We ran DFT-r2SCAN on Co9 La1 Zr2 (R-3m) and found that its energy above hull is 88 meV/atom, its cohesive energy is 4.90 eV/atom, its states at Fermi level is 0.94 per eV per atom, its unenhanced Sommerfeld coefficient is 26.5 mJ/(mol K²) and its density is 8.31 g/cm³.

When Mn2 Nb3 Zn1 (P4/mmm) is calculated with DFT-r2SCAN, the energy above hull is 117 meV/atom, the cohesive energy is 4.50 eV/atom, the states at Fermi level is 0.30 per eV per atom, the unenhanced Sommerfeld coefficient is 4.20 mJ/(mol K²) and the density is 8.47 g/cm³.

We ran DFT-r2SCAN on Ba1 Ca1 Sn3 (P42/mmc) and found that its energy above hull is 70 meV/atom, its cohesive energy is 3.43 eV/atom, its states at Fermi level is 0.33 per eV per atom, its unenhanced Sommerfeld coefficient is 3.90 mJ/(mol K²), its density is 5.36 g/cm³ and its formation energy with spin-orbit coupling is -0.650 eV/atom.

We ran PBEsol+DMFT on Co2 Mo1 Pt3 (P-6m2) and found that its electronic heat capacity coefficient γ is 123.60 mJ/(mol K²).

When B2 Ca2 Pd7 Sr1 (R-3m) is calculated with DFT-r2SCAN, the energy above hull is 47 meV/atom, the cohesive energy is 4.55 eV/atom, the states at Fermi level is 0.22 per eV per atom, the unenhanced Sommerfeld coefficient is 6.2 mJ/(mol K²) and the density is 7.65 g/cm³.

We ran r2SCAN, harmonic, at constant volume on N4 Sc3 Ta1 (Cmmm) and found that its harmonic heat capacity at 298 K by r2SCAN is 149.6 J/(mol K).

We ran PBEsol+DMFT on Ag3 Al2 Co1 Ti2 (C222) and found that its electronic heat capacity coefficient γ is 11.784 mJ/(mol K²).

We ran ab initio molecular dynamics (r2SCAN, at a learned potential's melting point) on Ga1 Sn3 Ti5 (P63/mcm) and found that its heat of fusion by ab initio dynamics is 308.7 kJ/mol, its change of volume on melting is 8.8 %, its volume of the crystal at the calculated melting point, by ab initio dynamics is 19.44 Å³ per atom, its density of the melt at the calculated melting point, by ab initio dynamics is 5.80 g/cm³, its mean diffusion coefficient of the melt's atoms at the calculated melting point, by ab initio dynamics is 1.6 10⁻⁵ cm²/s and its density of states at the Fermi level of the melt at the calculated melting point, by ab initio dynamics is 1.08 per eV and atom.

We ran DFT-r2SCAN on MgBeSe2 (P-4m2) and found that its mean linear thermal expansion coefficient at 300 K is 7.448 10⁻⁶/K, its mean Grüneisen parameter at 300 K is 0.837, its heat capacity at constant pressure at 300 K is 87.44 J/(mol K) and its entropy at 298.15 K is 108.00 J/(mol K).

When pyrite-type rhodium disulphide (RhS2) is calculated with DFT-r2SCAN, the energy above hull is 91 meV/atom, the cohesive energy is 4.26 eV/atom, the states at Fermi level is 0.55 per eV per atom, the unenhanced Sommerfeld coefficient is 3.90 mJ/(mol K²) and the density is 5.87 g/cm³.

When Co3 Mn1 (Fm-3m) is calculated with DFT-r2SCAN, the energy above hull is 18 meV/atom, the cohesive energy is 4.45 eV/atom, the states at Fermi level is 0.65 per eV per atom, the unenhanced Sommerfeld coefficient is 6.16 mJ/(mol K²) and the density is 8.36 g/cm³.

When VPt (P4/mmm) is calculated with PET-OMAD-S (machine-learned potential), the entropy at 298.15 K is 62.40 J/(mol K).